First-principles data

1. Ag4Si (space group P-421c): r2SCAN meta-GGA imaginary part of the interband dielectric function at 0.5 eV 64, imaginary part of the interband dielectric function at 0.75 eV 24, imaginary part of the interband dielectric function at 1 eV 15, imaginary part of the interband dielectric function at 1.25 eV 16, imaginary part of the interband dielectric function at 1.5 eV 31, imaginary part of the interband dielectric function at 2 eV 34
2. LaPd3Al2 (space group Cmcm, #63): r2SCAN meta-GGA imaginary part of the interband dielectric function at 0.5 eV 71, imaginary part of the interband dielectric function at 0.75 eV 48, imaginary part of the interband dielectric function at 1 eV 38, imaginary part of the interband dielectric function at 1.25 eV 39, imaginary part of the interband dielectric function at 1.5 eV 24, imaginary part of the interband dielectric function at 2 eV 15
3. Ti2RuPd (space group P4/mmm, #123): r2SCAN meta-GGA imaginary part of the interband dielectric function at 0.5 eV 58, imaginary part of the interband dielectric function at 0.75 eV 54, imaginary part of the interband dielectric function at 1 eV 31, imaginary part of the interband dielectric function at 1.25 eV 19, imaginary part of the interband dielectric function at 1.5 eV 14, imaginary part of the interband dielectric function at 2 eV 17
4. SrLa2Sn2 (space group P4/mbm): r2SCAN meta-GGA imaginary part of the interband dielectric function at 0.5 eV 15, imaginary part of the interband dielectric function at 0.75 eV 15, imaginary part of the interband dielectric function at 1 eV 18, imaginary part of the interband dielectric function at 1.25 eV 19, imaginary part of the interband dielectric function at 1.5 eV 19, imaginary part of the interband dielectric function at 2 eV 16
5. YPtAg2 (space group I4/mmm): r2SCAN meta-GGA imaginary part of the interband dielectric function at 3 eV 16, imaginary part of the interband dielectric function at 5 eV 7.1
6. AuSnS2 (space group R-3m, #166): r2SCAN+rVV10 imaginary part of the interband dielectric function at 3 eV 4.2, imaginary part of the interband dielectric function at 5 eV 12
7. Zr5SbAs2 (space group I4/mcm, #140): r2SCAN meta-GGA imaginary part of the interband dielectric function at 3 eV 11, imaginary part of the interband dielectric function at 5 eV 12
8. Pd5Pt4Si4 (space group I4/m, #87): r2SCAN meta-GGA imaginary part of the interband dielectric function at 3 eV 11, imaginary part of the interband dielectric function at 5 eV 7.4
9. Ba2Rh5Ga4 (space group Fmmm, #69): r2SCAN meta-GGA imaginary part of the interband dielectric function at 3 eV 9.9, imaginary part of the interband dielectric function at 5 eV 5.0
10. Cr2RhC (space group R3m, #160): r2SCAN meta-GGA imaginary part of the interband dielectric function at 0.5 eV 120, imaginary part of the interband dielectric function at 0.75 eV 79, imaginary part of the interband dielectric function at 1 eV 62, imaginary part of the interband dielectric function at 1.25 eV 53, imaginary part of the interband dielectric function at 1.5 eV 50, imaginary part of the interband dielectric function at 2 eV 33
11. Sr3Pt7Al2 (space group R-3m): r2SCAN meta-GGA imaginary part of the interband dielectric function at 0.5 eV 71, imaginary part of the interband dielectric function at 0.75 eV 59, imaginary part of the interband dielectric function at 1 eV 39, imaginary part of the interband dielectric function at 1.25 eV 42, imaginary part of the interband dielectric function at 1.5 eV 26, imaginary part of the interband dielectric function at 2 eV 17
12. Mg2IrAu (space group P4/mmm, #123): r2SCAN meta-GGA imaginary part of the interband dielectric function at 3 eV 13, imaginary part of the interband dielectric function at 5 eV 4.3
13. Sc2Pt4AlSi3 (space group P-4m2, #115): r2SCAN meta-GGA imaginary part of the interband dielectric function at 0.5 eV 60, imaginary part of the interband dielectric function at 0.75 eV 26, imaginary part of the interband dielectric function at 1 eV 22, imaginary part of the interband dielectric function at 1.25 eV 18, imaginary part of the interband dielectric function at 1.5 eV 18, imaginary part of the interband dielectric function at 2 eV 14
14. Ca2IrGe3 (space group Fmmm): r2SCAN meta-GGA imaginary part of the interband dielectric function at 0.5 eV 28, imaginary part of the interband dielectric function at 0.75 eV 30, imaginary part of the interband dielectric function at 1 eV 34, imaginary part of the interband dielectric function at 1.25 eV 20, imaginary part of the interband dielectric function at 1.5 eV 15, imaginary part of the interband dielectric function at 2 eV 10
15. TbNi2Ge2 (space group I4/mmm, #139): r2SCAN meta-GGA imaginary part of the interband dielectric function at 0.5 eV 56, imaginary part of the interband dielectric function at 0.75 eV 31, imaginary part of the interband dielectric function at 1 eV 19, imaginary part of the interband dielectric function at 1.25 eV 12, imaginary part of the interband dielectric function at 1.5 eV 11, imaginary part of the interband dielectric function at 2 eV 8.9
16. Pd6CuZn2 (space group P42/mnm): r2SCAN meta-GGA imaginary part of the interband dielectric function at 0.5 eV 70, imaginary part of the interband dielectric function at 0.75 eV 85, imaginary part of the interband dielectric function at 1 eV 49, imaginary part of the interband dielectric function at 1.25 eV 34, imaginary part of the interband dielectric function at 1.5 eV 26, imaginary part of the interband dielectric function at 2 eV 18